DFT results

amorphous 58.6SnO<sub>2</sub>–17.2In<sub>2</sub>O<sub>3</sub>–10.2Al<sub>2</sub>O<sub>3</sub>–14ZnO (mol%) by r2SCAN+rVV10 (remark: a learned potential made the glass) -> harmonic specific heat at 500 K 0.479 J/(g K), harmonic specific heat at 600 K 0.496 J/(g K)
amorphous C<sub>53</sub>Si<sub>38</sub>H<sub>9</sub> (2.538 g/cc) by r2SCAN+rVV10 (remark: a learned potential made the glass) -> harmonic specific heat at 100 K 0.162 J/(g K), harmonic specific heat at 150 K 0.336 J/(g K), harmonic specific heat at 200 K 0.506 J/(g K), harmonic specific heat at 250 K 0.656 J/(g K), harmonic specific heat at room temperature 0.783 J/(g K), harmonic specific heat at 400 K 0.970 J/(g K)
amorphous Ga<sub>8</sub>Se<sub>62</sub>S<sub>30</sub> by r2SCAN+rVV10 (remark: a learned potential made the glass) -> harmonic specific heat at 500 K 0.378 J/(g K), harmonic specific heat at 600 K 0.381 J/(g K)
amorphous Fe50Cr35B15 by r2SCAN (remark: a learned potential made the glass) -> harmonic specific heat at 500 K 0.495 J/(g K), harmonic specific heat at 600 K 0.502 J/(g K)
Ni<sub>44</sub>Pt<sub>31</sub>B<sub>18</sub>P<sub>7</sub> glass by r2SCAN (remark: a learned potential made the glass) -> harmonic specific heat at 100 K 0.149 J/(g K), harmonic specific heat at 150 K 0.191 J/(g K), harmonic specific heat at 200 K 0.217 J/(g K), harmonic specific heat at 250 K 0.233 J/(g K), harmonic specific heat at room temperature 0.244 J/(g K), harmonic specific heat at 400 K 0.256 J/(g K)
amorphous Al76Ba12Sr12 oxynitride with 31% N by r2SCAN+rVV10 (remark: a learned potential made the glass) -> harmonic specific heat at 100 K 0.207 J/(g K), harmonic specific heat at 150 K 0.325 J/(g K), harmonic specific heat at 200 K 0.425 J/(g K), harmonic specific heat at 250 K 0.507 J/(g K), harmonic specific heat at room temperature 0.570 J/(g K), harmonic specific heat at 400 K 0.657 J/(g K)
amorphous Al73Si22Ba5 oxide by r2SCAN+rVV10 (remark: a learned potential made the glass) -> harmonic specific heat at 100 K 0.230 J/(g K), harmonic specific heat at 150 K 0.380 J/(g K), harmonic specific heat at 200 K 0.511 J/(g K), harmonic specific heat at 250 K 0.619 J/(g K), harmonic specific heat at room temperature 0.706 J/(g K), harmonic specific heat at 400 K 0.830 J/(g K)
amorphous Sb58Se42 by r2SCAN+rVV10 (remark: a learned potential made the glass) -> harmonic specific heat at 500 K 0.238 J/(g K), harmonic specific heat at 600 K 0.239 J/(g K)
amorphous Hf<sub>0.57</sub>Al<sub>0.43</sub>O<sub>1.276</sub>N<sub>0.339</sub> by r2SCAN+rVV10 (remark: a learned potential made the glass) -> harmonic specific heat at 500 K 0.409 J/(g K), harmonic specific heat at 600 K 0.426 J/(g K)
amorphous 68.6SiO<sub>2</sub>–14.3Bi<sub>2</sub>O<sub>3</sub>–17.1HfO<sub>2</sub> (mol%) by r2SCAN+rVV10 (remark: a learned potential made the glass) -> harmonic specific heat at 100 K 0.166 J/(g K), harmonic specific heat at 150 K 0.239 J/(g K), harmonic specific heat at 200 K 0.298 J/(g K), harmonic specific heat at 250 K 0.345 J/(g K), harmonic specific heat at room temperature 0.383 J/(g K), harmonic specific heat at 400 K 0.439 J/(g K)
Fe<sub>74</sub>B<sub>18</sub>Co<sub>5</sub>Nb<sub>2</sub>Cu<sub>1</sub> glass by r2SCAN (remark: a learned potential made the glass; some cells are partly ordered) -> harmonic specific heat at 500 K 0.484 J/(g K), harmonic specific heat at 600 K 0.492 J/(g K)
amorphous 81.6ZrO<sub>2</sub>–11.7La<sub>2</sub>O<sub>3</sub>–6.7TiO<sub>2</sub> (mol%) by r2SCAN+rVV10 (remark: a learned potential made the glass) -> harmonic specific heat at 500 K 0.505 J/(g K), harmonic specific heat at 600 K 0.520 J/(g K)
amorphous 35HfO<sub>2</sub>–35TiO<sub>2</sub>–30ZrO<sub>2</sub> (mol%) by r2SCAN+rVV10 (remark: a learned potential made the glass) -> harmonic specific heat at 100 K 0.156 J/(g K), harmonic specific heat at 150 K 0.243 J/(g K), harmonic specific heat at 200 K 0.312 J/(g K), harmonic specific heat at 250 K 0.364 J/(g K), harmonic specific heat at room temperature 0.402 J/(g K), harmonic specific heat at 400 K 0.451 J/(g K)
amorphous 74.3ZrO<sub>2</sub>–14.7TiO<sub>2</sub>–4.7Al<sub>2</sub>O<sub>3</sub>–6.3HfO<sub>2</sub> (mol%) by r2SCAN+rVV10 (remark: a learned potential made the glass) -> harmonic specific heat at 100 K 0.174 J/(g K), harmonic specific heat at 150 K 0.280 J/(g K), harmonic specific heat at 200 K 0.364 J/(g K), harmonic specific heat at 250 K 0.427 J/(g K), harmonic specific heat at room temperature 0.473 J/(g K), harmonic specific heat at 400 K 0.531 J/(g K)
amorphous Li<sub>37.5</sub>P<sub>12.5</sub>S<sub>50</sub> by r2SCAN+rVV10 (remark: a learned potential made the glass) -> harmonic specific heat at 100 K 0.475 J/(g K), harmonic specific heat at 150 K 0.673 J/(g K), harmonic specific heat at 200 K 0.803 J/(g K), harmonic specific heat at 250 K 0.888 J/(g K), harmonic specific heat at room temperature 0.943 J/(g K), harmonic specific heat at 400 K 1.01 J/(g K)
amorphous Si<sub>0.57</sub>Ba<sub>0.27</sub>B<sub>0.16</sub>O<sub>0.582</sub>N<sub>0.712</sub> by r2SCAN+rVV10 (remark: a learned potential made the glass) -> harmonic specific heat at 100 K 0.195 J/(g K), harmonic specific heat at 150 K 0.285 J/(g K), harmonic specific heat at 200 K 0.362 J/(g K), harmonic specific heat at 250 K 0.428 J/(g K), harmonic specific heat at room temperature 0.482 J/(g K), harmonic specific heat at 400 K 0.565 J/(g K)
Ni<sub>66</sub>Si<sub>27</sub>P<sub>7</sub> glass by r2SCAN (remark: a learned potential made the glass; some cells are partly ordered) -> harmonic specific heat at 500 K 0.492 J/(g K), harmonic specific heat at 600 K 0.499 J/(g K)
amorphous C54B26Si11N9 at 2.165 g/cm³ by r2SCAN+rVV10 (remark: a learned potential made the glass) -> harmonic specific heat at 500 K 1.27 J/(g K), harmonic specific heat at 600 K 1.40 J/(g K)
amorphous Zr38Nb33Hf29 oxide by r2SCAN+rVV10 (remark: a learned potential made the glass) -> harmonic specific heat at 500 K 0.462 J/(g K), harmonic specific heat at 600 K 0.478 J/(g K)
amorphous 49.6ZnO–22.6Ga<sub>2</sub>O<sub>3</sub>–17.3In<sub>2</sub>O<sub>3</sub>–10.5Al<sub>2</sub>O<sub>3</sub> (mol%) by r2SCAN+rVV10 (remark: a learned potential made the glass) -> harmonic specific heat at 500 K 0.553 J/(g K), harmonic specific heat at 600 K 0.572 J/(g K)
amorphous Ge<sub>34</sub>Se<sub>66</sub> by r2SCAN+rVV10 (remark: a learned potential made the glass) -> harmonic specific heat at 100 K 0.216 J/(g K), harmonic specific heat at 150 K 0.262 J/(g K), harmonic specific heat at 200 K 0.285 J/(g K), harmonic specific heat at 250 K 0.298 J/(g K), harmonic specific heat at room temperature 0.306 J/(g K), harmonic specific heat at 400 K 0.314 J/(g K)
amorphous Ge22Se53Te25 by r2SCAN+rVV10 (remark: a learned potential made the glass) -> harmonic specific heat at 500 K 0.273 J/(g K), harmonic specific heat at 600 K 0.274 J/(g K)
amorphous Si<sub>25</sub>Se<sub>60</sub>Te<sub>15</sub> by r2SCAN+rVV10 (remark: a learned potential made the glass) -> harmonic specific heat at 100 K 0.209 J/(g K), harmonic specific heat at 150 K 0.253 J/(g K), harmonic specific heat at 200 K 0.280 J/(g K), harmonic specific heat at 250 K 0.297 J/(g K), harmonic specific heat at room temperature 0.308 J/(g K), harmonic specific heat at 400 K 0.320 J/(g K)
Co<sub>72</sub>P<sub>17</sub>Nb<sub>6</sub>C<sub>5</sub> glass by r2SCAN (remark: a learned potential made the glass) -> harmonic specific heat at 500 K 0.442 J/(g K), harmonic specific heat at 600 K 0.448 J/(g K)